First-principles data

| Compound | Space group | Method | Result |
|---|---|---|---|
| MoNi2Pd6 | C2/m | r2SCAN meta-GGA | ρλ along the worst axis 23.9 ×10⁻¹⁶ Ω m² |
| CaPd7Au4 | P-1 | r2SCAN meta-GGA | ρλ along the worst axis 24.0 ×10⁻¹⁶ Ω m² |
| Fe3Co3Ni2 | Immm | r2SCAN meta-GGA | ρλ along the worst axis 11.2 ×10⁻¹⁶ Ω m²; transport spin polarization 88 % |
| Tl2Sn3Se6 | C2/m | r2SCAN+rVV10 | ρλ along the worst axis 42.2 ×10⁻¹⁶ Ω m² |